Task: estimate the r2SCAN with spin–orbit coupling result for electron carriers in thallium(I) dihydrogen phosphate (P2$_1$/c, monoclinic).
Answer: highest power factor over relaxation time (300 K) 8.8 ×10¹⁰ W/(m K² s), highest power factor over relaxation time (600 K) 17 ×10¹⁰ W/(m K² s) and highest power factor over relaxation time (900 K) 26 ×10¹⁰ W/(m K² s)

Task: estimate the r2SCAN with spin–orbit coupling result for holes in ZnHfO3 (R-3c).
Answer: highest power factor over relaxation time (300 K) 16 ×10¹⁰ W/(m K² s), highest power factor over relaxation time (600 K) 45 ×10¹⁰ W/(m K² s) and highest power factor over relaxation time (900 K) 66 ×10¹⁰ W/(m K² s)

Task: estimate the r2SCAN with spin–orbit coupling result for holes in the valence band of KSb$_4$F$_{13}$ (I4/m, tetragonal) (remark: The holes are so heavy that they may hop rather than move in bands, which the calculation assumes).
Answer: highest power factor over relaxation time (300 K) 6.8 ×10¹⁰ W/(m K² s), highest power factor over relaxation time (600 K) 9.7 ×10¹⁰ W/(m K² s) and highest power factor over relaxation time (900 K) 11 ×10¹⁰ W/(m K² s)

Task: estimate the HSE06 with spin–orbit coupling result for holes in YPSe2S2 (P-1).
Answer: highest power factor over relaxation time (300 K) 9.3 ×10¹⁰ W/(m K² s), highest power factor over relaxation time (600 K) 18 ×10¹⁰ W/(m K² s) and highest power factor over relaxation time (900 K) 23 ×10¹⁰ W/(m K² s)

Task: estimate the HSE06 with spin–orbit coupling result for holes in the valence band of HfGe$_2$O$_6$ (C2/c, monoclinic).
Answer: highest power factor over relaxation time (300 K) 11 ×10¹⁰ W/(m K² s), highest power factor over relaxation time (600 K) 16 ×10¹⁰ W/(m K² s) and highest power factor over relaxation time (900 K) 17 ×10¹⁰ W/(m K² s)

Q: What does r2SCAN with spin–orbit coupling give for holes in the valence band of tiemannite (mercuric selenide) (remark: The undoped crystal's own electrons and holes change the coefficient by 10 μV/K or more up to 10¹⁹ per cm³ at 300 K, up to 10²⁰ at 600 K and up to 10²⁰ at 900 K, and the second set's often at heavier doping and lower temperature too. Those values, of which some even have their sign reversed, hang on the overlap, and on giving electrons and holes the same relaxation time. r2SCAN can close a real gap. HSE06 gives these bands no gap)?
A: The highest power factor over relaxation time (300 K) is 8.7 ×10¹⁰ W/(m K² s), the highest power factor over relaxation time (600 K) is 30 ×10¹⁰ W/(m K² s) and the highest power factor over relaxation time (900 K) is 56 ×10¹⁰ W/(m K² s).

Q: What does r2SCAN with spin–orbit coupling give for electron carriers in Ag$_2$HgGeTeS$_3$ (Cm, monoclinic) (remark: The undoped crystal's own electrons and holes change the coefficient by 10 μV/K or more up to 10¹⁸ per cm³ at 600 K and up to 10¹⁹ at 900 K, and the second set's often at heavier doping and lower temperature too. Those values hang on the gap, and on giving electrons and holes the same relaxation time. r2SCAN usually makes a gap too narrow. HSE06 gives these bands a gap of 0.80 eV)?
A: The highest power factor over relaxation time (with a coefficient of at least 100 microvolt per K, 600 K) is 3.6 ×10¹⁰ W/(m K² s) and the highest power factor over relaxation time (with a coefficient of at least 100 microvolt per K, 900 K) is 10 ×10¹⁰ W/(m K² s).

Q: What does r2SCAN with spin–orbit coupling give for electron carriers in Ba$_2$ZnN$_2$ (I4/mmm, tetragonal) (remark: The undoped crystal's own electrons and holes change the coefficient by 10 μV/K or more up to 10¹⁸ per cm³ at 600 K and up to 10¹⁹ at 900 K, and the second set's often at heavier doping and lower temperature too. Those values hang on the gap, and on giving electrons and holes the same relaxation time. r2SCAN usually makes a gap too narrow. HSE06 gives these bands a gap of 1.21 eV)?
A: The highest power factor over relaxation time (300 K) is 9.9 ×10¹⁰ W/(m K² s), the highest power factor over relaxation time (600 K) is 27 ×10¹⁰ W/(m K² s) and the highest power factor over relaxation time (900 K) is 47 ×10¹⁰ W/(m K² s).

Task: estimate the HSE06 with spin–orbit coupling result for holes in the valence band of normal spinel magnesium aluminum oxide.
Answer: highest power factor over relaxation time (300 K) 34 ×10¹⁰ W/(m K² s), highest power factor over relaxation time (600 K) 47 ×10¹⁰ W/(m K² s) and highest power factor over relaxation time (900 K) 50 ×10¹⁰ W/(m K² s)

Task: estimate the HSE06 with spin–orbit coupling result for holes in the valence band of rubidium calcium hydride (Pm$\bar{3}$m, cubic).
Answer: highest power factor over relaxation time (300 K) 28 ×10¹⁰ W/(m K² s), highest power factor over relaxation time (600 K) 34 ×10¹⁰ W/(m K² s) and highest power factor over relaxation time (900 K) 33 ×10¹⁰ W/(m K² s)

Q: What does HSE06 with spin–orbit coupling give for holes in the valence band of Sr$_2$(O$_2$)F$_2$ (C2/m, monoclinic)?
A: The highest power factor over relaxation time (300 K) is 8.4 ×10¹⁰ W/(m K² s), the highest power factor over relaxation time (600 K) is 14 ×10¹⁰ W/(m K² s) and the highest power factor over relaxation time (900 K) is 20 ×10¹⁰ W/(m K² s).

Q: What does HSE06 with spin–orbit coupling give for holes in the valence band of Li$_5$GaS$_4$ (P2$_1$/m, monoclinic)?
A: The highest power factor over relaxation time (300 K) is 6.1 ×10¹⁰ W/(m K² s), the highest power factor over relaxation time (600 K) is 15 ×10¹⁰ W/(m K² s) and the highest power factor over relaxation time (900 K) is 28 ×10¹⁰ W/(m K² s).

Q: What does r2SCAN with spin–orbit coupling give for electron carriers in AgCuIn$_2$S$_4$ (I$\bar{4}$2m, tetragonal) (remark: The undoped crystal's own electrons and holes change the coefficient by 10 μV/K or more up to 10¹⁸ per cm³ at 600 K and up to 10¹⁹ at 900 K, and the second set's often at heavier doping and lower temperature too. Those values hang on the gap, and on giving electrons and holes the same relaxation time. r2SCAN usually makes a gap too narrow. HSE06 gives these bands a gap of 1.09 eV)?
A: The highest power factor over relaxation time (300 K) is 1.1 ×10¹⁰ W/(m K² s), the highest power factor over relaxation time (600 K) is 3.2 ×10¹⁰ W/(m K² s) and the highest power factor over relaxation time (900 K) is 6.2 ×10¹⁰ W/(m K² s).

Task: estimate the r2SCAN with spin–orbit coupling result for electrons in CaGeSe2 (Pm) (remark: The undoped crystal's own electrons and holes change the coefficient by 10 μV/K or more up to 10¹⁸ per cm³ at 900 K, and the second set's often at heavier doping and lower temperature too. Those values hang on the gap, and on giving electrons and holes the same relaxation time. r2SCAN usually makes a gap too narrow. HSE06 gives these bands a gap of 1.05 eV).
Answer: highest power factor over relaxation time (300 K) 5.9 ×10¹⁰ W/(m K² s), highest power factor over relaxation time (600 K) 24 ×10¹⁰ W/(m K² s) and highest power factor over relaxation time (900 K) 54 ×10¹⁰ W/(m K² s)

Task: estimate the HSE06 with spin–orbit coupling result for electron carriers in Ge$_2$SeS (P2$_1$/m, monoclinic).
Answer: highest power factor over relaxation time (300 K) 27 ×10¹⁰ W/(m K² s), highest power factor over relaxation time (600 K) 61 ×10¹⁰ W/(m K² s) and highest power factor over relaxation time (900 K) 95 ×10¹⁰ W/(m K² s)

Task: estimate the r2SCAN with spin–orbit coupling result for electrons in NdSF (P4/nmm).
Answer: highest power factor over relaxation time (300 K) 3.1 ×10¹⁰ W/(m K² s), highest power factor over relaxation time (600 K) 8.7 ×10¹⁰ W/(m K² s) and highest power factor over relaxation time (900 K) 16 ×10¹⁰ W/(m K² s)